Calculated properties

NiMn12Cl21F5 in P1; r2SCAN+U+rVV10; cell volume (39 atoms) 829.9 Å³; volume per atom 21.28 Å³
TiAl2 in I41/amd; r2SCAN; conventional cell volume (Z = 8) 376.6 Å³
Zn12ThSi5O24 in P1; r2SCANh; volume of the conventional unit cell 536.8 Å³; number of formula units Z 1; volume per atom 12.78 Å³
Cu6S2HCl in C2; PBEsol; volume of the unit cell 277.0 Å³; number of formula units Z 2; volume per atom 13.85 Å³
La2PdPtIn2Ga4 in C222; MACE-MPA-0 (machine-learned potential); volume of the conventional unit cell (Z = 2) 424.5 Å³
diamond cubic Sn; PBEsol; volume of the conventional unit cell (8 atoms) 279.3 Å³; volume per atom 34.92 Å³
Ag2CuInSe4 in I-42m; PET-OMAD-S (machine-learned potential); unit cell volume 352.2 Å³; number of atoms in the cell 16
rhombohedral double perovskite Ba2BiTaO6; PET-OMat-S (machine-learned potential); unit cell volume (hexagonal axes, Z = 3) 487.0 Å³; volume per atom 16.23 Å³
In4TeSeS2 in P3m1; optB88-vdW; cell volume 245.5 Å³; number of atoms in the cell 8
half-Heusler ErNiBi in F-43m; N12; cell volume 268.4 Å³; number of formula units Z 4
TiNb4AlC2 in P-6m2; MACE-MPA-0 (machine-learned potential); volume of the conventional unit cell (8 atoms) 119.8 Å³
Zn2SnO4 in Cmmm; LDA; cell volume V (Z = 2) 160.6 Å³; volume per atom 11.47 Å³
TiNbMo2 in Imm2; SevenNet-0 (machine-learned potential); cell volume 132.2 Å³; number of formula units Z 2
PdAuIn2 in P4/mmm; vdW-DF-cx; conventional cell volume (4 atoms) 75.70 Å³
La3InSn3 in C2/m; r2SCAN; unit cell volume (28 atoms) 862.5 Å³
zincblende InP; PBE; unit-cell volume 210.3 Å³; number of formula units Z 4